* SrLa2TiO6 (space group R-3): r2SCANh calculated smallest direct gap 4.674 eV